{"formula": "Sr2NiZnGa2", "sg": "Ibam", "xc": "r²SCAN", "cell volume V [Å³]": 563.8, "number of formula units Z": 4}